DFT results

Calculations on the yttrium nickel iridium arsenide Y₂Ni₃IrAs₄ in P4̄m2 with r²SCAN yield a magnetic moment of 0.00 μB/atom. With HSEsol, we obtain for MnCo2Sn in Fm-3m a magnetic moment of 1.58 μB/atom. As measured, MnCo2Sn (Fm-3m) has a saturation moment per atom of 1.25 μB (L2_1 Heusler, magnetic measurements). With r²SCAN, we obtain for C36 NbZn₂ a magnetic moment of 0.00 μB/atom. Calculations on Rb4YSc3S8 in R-3m with r²SCAN yield a magnetic moment of 0.00 μB/atom. With r2SCAN+rVV10, we obtain for the barium strontium manganese oxide BaSr₂Mn₂O₈ in R3m a magnetic moment of 0.31 μB/atom. With r2SCAN+U, we obtain for the tin vanadium oxide SnVO₄ in I4₁md a magnetic moment of 0.00 μB/atom. Calculations on the lead hafnium oxide PbHf₂O₅ in Pmmn with r²SCAN yield a magnetic moment of 0.00 μB/atom. With r2SCAN+rVV10, we obtain for MgSb₂Te₄ in R3̄m a magnetic moment of 0.00 μB/atom.